First-principles data

According to r²SCAN+D3(BJ), La2PdPtIn2Ga4 in C222 has a unit cell volume (Z = 2) of 412.1 Å³ and a volume per atom of 20.61 Å³.
According to r2SCAN, GdIrGe2 in Immm has a unit cell volume of 613.8 Å³ and a number of atoms in the cell of 32.
At the r²SCAN+SOC level, B2 NbRu shows a unit cell volume (2 atoms) of 31.52 Å³ and a volume per atom of 15.76 Å³.
At the TM level, CaSnO3 in R-3 shows a unit cell volume (hexagonal axes) of 405.8 Å³ and a number of atoms in the cell of 30.